DFT results

compound & symmetry & system & method & result \\
\hline
Ba3Sr2CaF6 & C2/m & - & hybrid DFT (HSE06) & mixing enthalpy with respect to R$\bar{3}$m BaCaF$_{2}$ and R$\bar{3}$m BaSrF$_{2}$ 1.238 meV/atom \\
CuMnHfS4 & Imma & at 600 K & DFT (r2SCAN) & wavenumber below which modes carry 50% of the heat in a polycrystal with 100 nm grains 44 cm⁻¹; wavenumber below which modes carry 90% of the heat in a polycrystal with 100 nm grains 154 cm⁻¹ \\
LuOI & P4/nmm & - & r2SCAN+rVV10 & vibrational free energy F$_{vib}$ at T = 50 K 40 meV/atom; vibrational free energy F$_{vib}$ at T = 100 K 35 meV/atom; vibrational free energy F$_{vib}$ at T = 200 K 15 meV/atom; vibrational free energy F$_{vib}$ at T = 298 K -16 meV/atom; vibrational free energy F$_{vib}$ at T = 600 K -149 meV/atom; vibrational free energy F$_{vib}$ at T = 1000 K -383 meV/atom \\
CrIn4 & Im-3m & - & HISS & lowest optical-branch frequency at the BZ center (negative for an imaginary mode) 39.36 cm⁻¹ \\
CsRuClO6 & C2 & - & DFT (r2SCAN) & ΔE$_{f}$ -0.9 eV per atom \\
La$_{5}$AgS$_{8}$ (lanthanum silver sulfide) & I$\bar{4}$ & - & SCAN & theoretical minimum vertical band gap 2.342 eV \\
Hf$_{2}$TiNi$_{4}$As$_{4}$ (hafnium titanium nickel arsenide) & Pm & - & DFT (r2SCAN) & incompressibility 150 GPa \\
Ti3Te5 & P-1 & - & r2SCAN+rVV10 & magnetic moment per atom 0.1 μB/atom \\
R-3m KYS2(0001) on F-43m BN(110) & - & - & r2SCAN+rVV10 & work of separation 0.28 J m⁻²; shortest distance across the interface 2.95 Å; interface dipole barrier -1.93 eV \\
ScAg$_{2}$Ga intermetallic & P6$_{3}$/mmc & - & DFT (r2SCAN) & occupation n_4p per Ga atom 2.8; gallium 4p band centre (filled states only, Fermi level at zero) -2.77 eV \\
MnHfO$_{3}$ (manganese hafnium oxide) & R3c & - & r2SCAN+U & elastic shear modulus 83 GPa; modulus of elasticity in tension 217 GPa \\
Mn$_{2}$Au (001)/Nb$_{3}$Pt (100) & - & - & r2SCAN+rVV10 & work of separation 3.55 J m⁻²; shortest distance across the interface 2.44 Å; work function difference (Mn$_{2}$Au minus Nb$_{3}$Pt) -0.520 eV \\